compound, space group, method, me* [mₑ]
BaCu2F8, I-4, r2SCAN meta-GGA, 19.00
tetragonal K2LiNbO4, I-4, MVS, 0.81